Simulation summary

spin-polarised G0W0@r2SCAN+U run on orthorhombic CuPd3O4 (Pmna), start: r²SCAN+U finished: energy of the lowest unoccupied d state above the CBM (G0W0 from r2SCAN+U) = 0.00 eV